| formula | space group | functional | result |
|---|---|---|---|
| MoK₃S₄ | I4̄3m | PBEsol+DMFT | largest long-lived d-shell local moment in the paramagnetic state 0.767 μB; instantaneous d-shell moment (maximum over sites) 1.844 μB; quasiparticle mass enhancement factor m*/m_b 1.557 |
| CoHf3Se6 | R-3 | r2SCAN | bulk elastic modulus 59 GPa |